Simulation summary

Electrons in SrCaO2 (space group I41/amd) was studied in r2SCAN+SOC, where its S at carrier concentration 1e+18 cm⁻³ and T = 900 K equals -662 μV K⁻¹, its S at carrier concentration 1e+19 cm⁻³ and T = 900 K equals -464 μV K⁻¹, its S at carrier concentration 1e+20 cm⁻³ and T = 900 K equals -273 μV K⁻¹ and its S at carrier concentration 1e+21 cm⁻³ and T = 900 K equals -106 μV K⁻¹.
Within HSE06+SOC, holes in PdLi2O2 (space group Immm) is found to have a S at carrier concentration 1e+18 cm⁻³ and T = 900 K of 857 μV K⁻¹, a S at carrier concentration 1e+19 cm⁻³ and T = 900 K of 659 μV K⁻¹, a S at carrier concentration 1e+20 cm⁻³ and T = 900 K of 461 μV K⁻¹ and a S at carrier concentration 1e+21 cm⁻³ and T = 900 K of 265 μV K⁻¹.
Within r2SCAN+SOC, holes in TaLu3O7 (space group P-1) is found to have a S at carrier concentration 1e+18 cm⁻³ and T = 900 K of 800 μV K⁻¹, a S at carrier concentration 1e+19 cm⁻³ and T = 900 K of 602 μV K⁻¹, a S at carrier concentration 1e+20 cm⁻³ and T = 900 K of 404 μV K⁻¹ and a S at carrier concentration 1e+21 cm⁻³ and T = 900 K of 207 μV K⁻¹.
Electrons in Cd2OS (space group Cm) was studied in r2SCAN+SOC (remark: The undoped crystal's own electrons and holes change the coefficient by 10 μV/K or more up to 10¹⁸ per cm³ at 900 K, and the second set's often at heavier doping and lower temperature too. Those values hang on the gap, and on giving electrons and holes the same relaxation time. r2SCAN usually makes a gap too narrow. HSE06 gives these bands a gap of 1.19 eV), where its S at carrier concentration 1e+18 cm⁻³ and T = 900 K equals -253 μV K⁻¹, its S at carrier concentration 1e+19 cm⁻³ and T = 900 K equals -189 μV K⁻¹ and its S at carrier concentration 1e+20 cm⁻³ and T = 900 K equals -72 μV K⁻¹.